Task: estimate the DFT-PBEsol result for InGa [P-6m2, hexagonal].
Answer: cell volume 44.32 Å³ and number of formula units Z 1

Q: What does MS-PBEl give for Zr3Ti6CN2 [C2/m, monoclinic]?
A: The cell volume is 371.2 Å³ and the number of atoms in the cell is 24.

Q: What does PBE+U give for GdEu2Ni7B2 [P63/mmc, hexagonal]?
A: The cell volume is 336.0 Å³ and the number of atoms in the cell is 24.

Task: estimate the optB86b-vdW result for Mo2CuNi [Pmm2].
Answer: cell volume (4 atoms) 53.17 Å³

Task: estimate the DFT-r2SCAN result for Ba7AgAu4 [Cm, monoclinic].
Answer: cell volume 989.3 Å³ and number of formula units Z 2

Q: What does PET-OMat-S (machine-learned potential) give for Mg2HgZn3S6 [P3m1, trigonal]?
A: The cell volume (12 atoms) is 266.7 Å³ and the volume per atom is 22.22 Å³.

Q: What does SevenNet-l3i5 (machine-learned potential) give for Hg5Mg2Se7 [R-3m, rhombohedral]?
A: The cell volume (hexagonal axes, 42 atoms) is 990.8 Å³.

Task: estimate the MACE-MPA-0 (machine-learned potential) result for Ta2IrGe2 [P4/mbm, tetragonal].
Answer: cell volume 162.1 Å³ and number of atoms in the cell 10

Q: What does rVV10 give for Sn3TeS3Se2 [Cm, monoclinic]?
A: The cell volume (Z = 2) is 474.9 Å³.

Task: estimate the DFT-r2SCAN result for Th2Zr3B10 [P6/mmm, hexagonal].
Answer: cell volume (Z = 1) 172.9 Å³

Task: estimate the DFT-r2SCAN result for Co3O4 [Fd-3m].
Answer: cell volume 520.8 Å³ and number of formula units Z 8

Task: estimate the DFT-PBEsol result for Pt2Co4Ni3IrAl10 [Cm, monoclinic].
Answer: cell volume (40 atoms) 492.0 Å³ and volume per atom 12.30 Å³

Q: What does DFT-PBEsol give for willemite-II trisilicon tetranitride?
A: The cell volume is 269.2 Å³ and the number of atoms in the cell is 28.

Q: What does PET-MAD-S 1.6 (machine-learned potential) give for zinc-blende aluminium arsenide [F-43m, cubic]?
A: The cell volume (Z = 4) is 183.4 Å³.

Q: What does DFT-PBEsol give for TaNbC2 [R-3m, rhombohedral]?
A: The cell volume (hexagonal axes) is 263.6 Å³ and the number of formula units Z is 6.

Task: estimate the DFT-PBE result for NaIn(TeO3)2 [Pbca].
Answer: cell volume 1261 Å³ and number of formula units Z 8

Task: estimate the AM05 result for cubic PbHfO3 [Pm-3m].
Answer: cell volume 69.08 Å³ and number of atoms in the cell 5

Q: What does DFT-PBEsol give for HfZrSi2As2 [P4mm, tetragonal]?
A: The cell volume is 104.8 Å³ and the number of formula units Z is 1.

Q: What does DFT-PBEsol give for ZrTi3Si4 [Pmmm, orthorhombic]?
A: The cell volume is 119.9 Å³ and the number of formula units Z is 1.

Q: What does DFT (LDA) give for Tl4PbTe3 [I4/mcm, tetragonal]?
A: The cell volume (Z = 4) is 958.7 Å³.

Q: What does DFT-r2SCAN give for α-PbO2-type tin(IV) oxide [Pbcn, orthorhombic]?
A: The cell volume (Z = 4) is 143.1 Å³ and the volume per atom is 11.92 Å³.

Task: estimate the DFT-r2SCAN result for Ni2IrSb6 [P-31m, trigonal].
Answer: cell volume (9 atoms) 194.1 Å³

Task: estimate the DFT-r2SCAN result for Be4TeO7 [F-43m, cubic].
Answer: cell volume 435.8 Å³ and number of atoms in the cell 48

Q: What does DFT-r2SCAN give for RbKBa2F6 [P21/m, monoclinic]?
A: The cell volume (20 atoms) is 388.6 Å³.